DFT results

With GGA-PBEsol, we obtain for WSi2C3 (space group P3m1) a volume of the unit cell (Z = 2) of 133.9 Å³. With GGA-PBEsol, we obtain for Zn3In2S6 (space group P3m1) a volume of the conventional unit cell of 232.2 Å³ and a number of atoms in the cell of 11. Calculations on Al4PAs3 (space group Pm) with r²SCAN yield a cell volume of 178.2 Å³ and a number of formula units Z of 1. With PET-MAD-S 1.6 (machine-learned potential), we obtain for Sr4Au4BiSb (space group P4/m) a volume of the unit cell of 282.4 Å³ and a number of formula units Z of 1.